Calculated properties

Ti₄Ta₃VMn₂ (space group Amm2, #38) by DFT (PBEsol) → mean distance from Ta to its 14 nearest neighbours 2.952 Å